First-principles data

monoclinic AgPu(SO4)2 (#12) / r²SCAN+U / saturation magnetisation μ_0M_s: 0.34 T
orthorhombic AuGeSi (#25) / r2SCAN / formation enthalpy: 0.08 eV atom⁻¹